We ran DFT-LDA on rhombohedral lanthanum platinum silicide (La2Pt6Si) in R-3m and found that its unit-cell volume (hexagonal axes) is 482.8 Å³ and its number of formula units Z is 3.
We ran r2SCAN meta-GGA on Hf4V2In5 in P2/m and found that its unit-cell volume is 232.9 Å³, its number of formula units Z is 1 and its volume per atom is 21.17 Å³.
We ran PBE+D3(BJ) on tetragonal indium antimonide (InSb) in P4/nmm and found that its unit-cell volume is 110.3 Å³ and its number of formula units Z is 2.
When BaPt2As in I-42d is calculated with DFT-LDA, the unit-cell volume is 421.4 Å³ and the number of atoms in the cell is 16.
When TiO2 in P3121 is calculated with MACE-MPA-0 (machine-learned potential), the unit-cell volume (Z = 3) is 177.5 Å³ and the volume per atom is 19.72 Å³.
We ran r2SCAN meta-GGA on tetragonal intermetallic V4WCr in P4/mmm and found that its unit-cell volume is 80.01 Å³ and its number of atoms in the cell is 6.
We ran r2SCAN meta-GGA on rhombohedral SrMg(CO3)2 in R-3 and found that its unit-cell volume (hexagonal axes, 30 atoms) is 343.8 Å³.
We ran DFT (PBEsol) on tetragonal niobium tungsten silicide (NbW4Si10) in I4/mmm and found that its unit-cell volume (Z = 2) is 406.8 Å³.
We ran SevenNet-0 (machine-learned potential) on monoclinic bismuth aluminum oxide (BiAl3O6) in C2 and found that its unit-cell volume (Z = 2) is 283.6 Å³ and its volume per atom is 14.18 Å³.
When orthorhombic intermetallic HfGa2 in Cmcm is calculated with DFT (PBEsol), the unit-cell volume is 208.7 Å³ and the number of formula units Z is 4.
We ran DFT (PBEsol) on Heusler LuPd2Sn and found that its unit-cell volume is 289.9 Å³ and its number of atoms in the cell is 16.
When Pd2AuInSn in P3m1 is calculated with r2SCAN meta-GGA, the unit-cell volume is 96.67 Å³ and the number of atoms in the cell is 5.
When orthorhombic intermetallic TiTaNi2Al4 in Pmm2 is calculated with DFT (PBEsol), the unit-cell volume is 113.5 Å³ and the number of atoms in the cell is 8.
When orthorhombic lithium cobalt fluoride (Li4CoF6) in Cmcm is calculated with r2SCAN+U, the unit-cell volume is 385.4 Å³ and the number of formula units Z is 4.
We ran r2SCAN+D3(BJ) on rhombohedral tin phosphide (SnP) in R-3m and found that its unit-cell volume (hexagonal axes) is 320.9 Å³ and its number of formula units Z is 6.
We ran DFT (PBE) on cubic Be4TeO7 in F-43m and found that its unit-cell volume (Z = 4) is 449.3 Å³.